First-principles data

With HSE06, we obtain for intermetallic LaAuNiZn (space group #160) a unit cell volume (hexagonal axes) of 244.9 Å³, a number of formula units Z of 3 and a volume per atom of 20.41 Å³.
With r²SCAN+U, we obtain for Sr3CaMnO5 (space group C2/m) a unit cell volume of 608.4 Å³ and a number of atoms in the cell of 40.
Calculations on CaSO4 (space group #14) with r²SCAN+rVV10 yield a unit cell volume of 633.1 Å³ and a number of formula units Z of 8.
Calculations on Sr2SeF2 (space group #139) with LDA yield a unit cell volume of 195.1 Å³ and a number of formula units Z of 2.
Calculations on ZnAl4ON4 (space group #186) with r2SCAN yield a unit cell volume of 212.4 Å³ and a number of atoms in the cell of 20.
Calculations on the barium ruthenium antimonide BaRu2Sb2 (space group #139) with r2SCAN yield a unit cell volume (10 atoms) of 246.3 Å³.
Calculations on the bismuth selenide Bi2Se3 (space group #12) with r²SCAN+rVV10 yield a unit cell volume (40 atoms) of 1234 Å³ and a volume per atom of 30.86 Å³.
Calculations on intermetallic Sc3Sn (space group #221) with PBE yield a unit cell volume (Z = 1) of 92.24 Å³.
Calculations on YGaCO (space group P63mc) with MACE-MPA-0 (machine-learned potential) yield a unit cell volume of 109.7 Å³ and a number of formula units Z of 2.
With PBEsol, we obtain for the magnesium cadmium oxide Mg3CdO4 (space group #12) a unit cell volume of 165.8 Å³ and a number of formula units Z of 2.
With r2SCAN, we obtain for the calcium lanthanum silver sulfide Ca2LaAgS4 (space group #10) a unit cell volume of 188.8 Å³, a number of formula units Z of 1 and a volume per atom of 23.60 Å³.
With r2SCAN, we obtain for the barium aluminum oxide BaAl2O4 (space group #182) a unit cell volume (Z = 2) of 208.6 Å³.
With r2SCAN, we obtain for the manganese cobalt boride MnCo3B2 (space group #42) a unit cell volume (Z = 4) of 212.9 Å³.
Calculations on CrB-type TiB with r2SCAN yield a unit cell volume (8 atoms) of 84.64 Å³.
Calculations on C3H6O (space group #14) with r²SCAN+D3(BJ) yield a unit cell volume (40 atoms) of 326.9 Å³.
With MACE-MPA-0 (machine-learned potential), we obtain for the tin lead germanide Sn3PbGe8 (space group #8) a unit cell volume (Z = 2) of 658.2 Å³.
With r²SCAN+rVV10, we obtain for the cesium cadmium iodide Cs2CdI4 (space group #125) a unit cell volume of 638.4 Å³ and a number of atoms in the cell of 14.
Calculations on intermetallic Cu2Pt3 (space group #164) with PET-OMAD-S (machine-learned potential) yield a unit cell volume (Z = 1) of 73.11 Å³.
Calculations on TaNbAs2Se2 (space group #15) with HSE06 yield a unit cell volume of 446.8 Å³ and a number of formula units Z of 4.
With r²SCAN+U, we obtain for Li4Ni3Ti3O7(TeO6)(TeO3) (space group #8) a unit cell volume (Z = 2) of 603.1 Å³.
Calculations on SiO2 (space group #33) with Vashishta (force field) yield a unit cell volume (Z = 4) of 169.1 Å³ and a volume per atom of 14.09 Å³.
Calculations on the potassium sodium niobium fluoride KNaNbF6 (space group #15) with r2SCAN yield a unit cell volume (36 atoms) of 621.0 Å³.
Calculations on the calcium palladium arsenide CaPd2As2 (space group #123) with MACE-MPA-0 (machine-learned potential) yield a unit cell volume (Z = 1) of 95.76 Å³ and a volume per atom of 19.15 Å³.
Calculations on intermetallic Pd3Cu (space group #194) with BEEF-vdW yield a unit cell volume of 120.1 Å³ and a number of formula units Z of 2.